S5 Se1 Zn6 (No. 1), neutral zinc vacancy defect (site 3 of 6), 36-atom cell, μ_i = μ_i(pure element) by r²SCAN → defect formation energy 4.61 eV
O9 P2 Sn4 (No. 14), neutral oxygen vacancy defect, in the oxygen-rich limit, 4e position at fractional coordinates 0.46, 0.63, 0.06 by r²SCAN → defect formation energy 4.26 eV
Ca2Fe2O5 (Pnma), neutral O vacancy, site 4c at 0.4 0.25 0.87, O-rich by r2SCAN+U → defect formation energy 4.36 eV
MnCl2·H2O (No. 62), neutral hydrogen vacancy defect, Wyckoff 4c, x = 0.45, y = 0.25, z = 0.15, hydrogen-rich by r2SCAN+U+rVV10 → defect formation energy 2.29 eV
Ta4CoP (I422), neutral Co-on-P antisite, 24-atom cell, from the pure elements by PBEsol → defect formation energy 2.24 eV
In1 Ir1 Li2 (No. 216), neutral indium vacancy defect, In-rich limit by r²SCAN → defect formation energy 2.36 eV
Sr1 Zn11 (No. 141), neutral zinc vacancy defect, Zn-rich growth, Wyckoff site 4b at x = 0, y = 0.25, z = 0.38 by r²SCAN → defect formation energy 0.74 eV
Ni1 Rh7 (No. 225), neutral nickel vacancy defect, 32-atom supercell, Ni-rich conditions by SevenNet-l3i5 (machine-learned potential) → defect formation energy 1.12 eV
P2 Rh5 Sc2 (No. 123), neutral antisite scandium on the phosphorus sublattice, 36-atom cell, μ_i = μ_i(pure element) by r²SCAN → defect formation energy 2.69 eV
ordered In0.2Ga0.2Al0.6As (No. 8), neutral interstitial copper, 30-atom cell, μ_i = μ_i(pure element) by optB88-vdW (remark: doubtful: it includes the strain energy of another functional's geometry) → defect formation energy 2.29 eV
Cl5 Cs2 Tl1 (No. 107), neutral chlorine vacancy defect (1-fold site), 32-atom cell, μ_i = μ_i(pure element) by BEEF-vdW (remark: doubtful: it includes the strain energy of another functional's geometry) → defect formation energy 1.44 eV
ordered Ga0.875Al0.125As0.875Sb0.125 (No. 160), neutral antisite antimony on the gallium sublattice (site 3 of 7), 48-atom cell, μ_i = μ_i(pure element) by HSE06 (remark: doubtful: it includes the strain energy of another functional's geometry) → defect formation energy 2.85 eV
Mg3MnN3 (P-3), neutral H interstitial, 42-atom cell, from the pure elements by HSE06 (remark: doubtful: it includes the strain energy of another functional's geometry) → defect formation energy 0.39 eV
Ca2V2O7 (P-1), neutral O vacancy, O-rich by r²SCAN → defect formation energy 4.03 eV
Au1 Sn3 Te4 (No. 160), neutral antisite tellurium on the tin sublattice (site 1 of 3), 32-atom cell, μ_i = μ_i(pure element) by r²SCAN → defect formation energy 1.05 eV
Nb1 Pd14 Zn1 (No. 123), neutral palladium vacancy defect (site 4 of 5), 32-atom cell, μ_i = μ_i(pure element) by vdW-DF3-opt2 (remark: doubtful: it includes the strain energy of another functional's geometry) → defect formation energy 1.36 eV
Mg1 Mo1 Rh2 (No. 123), neutral antisite rhodium on the molybdenum sublattice, 32-atom cell, μ_i = μ_i(pure element) by r²SCAN → defect formation energy 0.02 eV
beta-ZrSi (Cmcm), neutral Zr vacancy, Zr-rich by r²SCAN → defect formation energy 3.90 eV
B1 S4 Sr1 Y1 (No. 11), neutral boron vacancy defect, B-rich limit by r²SCAN (remark: Another defect let the crystal relax to a form that is 3 meV per atom lower, so the crystal is unstable at 0 K, and these numbers are for the undistorted form) → defect formation energy 3.16 eV
N4 Ti2 V1 Zr1 (No. 22), neutral vanadium vacancy defect, 32-atom cell, μ_i = μ_i(pure element) by PET-OMat-S (machine-learned potential) → defect formation energy 1.09 eV
Bi3 O11 Rh3 (No. 201), neutral oxygen vacancy defect, O-rich limit by r²SCAN → defect formation energy 1.21 eV
Ca2 Li1 N1 Se1 (No. 123), neutral antisite lithium on the calcium sublattice, 40-atom cell, μ_i = μ_i(pure element) by PBEsol → defect formation energy 1.94 eV
ScFeSi (P4/nmm), neutral Sc interstitial, 24-atom cell, from the pure elements by r²SCAN → defect formation energy 2.68 eV
Hg1 Se2 Sn1 (No. 160), neutral selenium vacancy defect (next to 3 Hg), 28-atom cell, μ_i = μ_i(pure element) by HSE06+D3(BJ) (remark: doubtful: it includes the strain energy of another functional's geometry) → defect formation energy 1.43 eV
Co3 Fe5 (No. 123), neutral cobalt vacancy defect (site 1 of 2), 32-atom supercell, Fe-rich conditions by r²SCAN → defect formation energy 1.79 eV
Ge2 Nb1 Sb2 V1 (No. 99), neutral antisite vanadium on the niobium sublattice, 24-atom cell, μ_i = μ_i(pure element) by r2SCAN+D3(BJ) → defect formation energy 0.73 eV
Cs1 F7 Y2 (No. 65), neutral fluorine vacancy defect (site 2 of 3), 40-atom cell, μ_i = μ_i(pure element) by HSE06 → defect formation energy 6.82 eV
Pt1 Si4 Ti3 (No. 6), neutral platinum vacancy defect, 32-atom cell, μ_i = μ_i(pure element) by vdW-DF (remark: doubtful: it includes the strain energy of another functional's geometry) → defect formation energy 0.84 eV
Cd1 Ga4 O7 (No. 15), neutral interstitial oxygen, 24-atom cell, μ_i = μ_i(pure element) by SevenNet-l3i5+D3(BJ) (machine-learned potential) → defect formation energy 1.49 eV
ZnBe3O4 (I-42m), neutral Be vacancy, site 2b at 0 0 0.5, Be-rich by r²SCAN → defect formation energy 8.46 eV
Ag1 Ca6 Ir2 (No. 71), neutral iridium vacancy defect, under Ir-rich conditions, 4i site with fractional coordinates 0, 0, 0.38 by r²SCAN → defect formation energy 1.04 eV
Cu2 Pd1 Si1 Te4 (No. 121), neutral antisite copper on the silicon sublattice, 32-atom cell, μ_i = μ_i(pure element) by PET-OMat-S (machine-learned potential) → defect formation energy 0.36 eV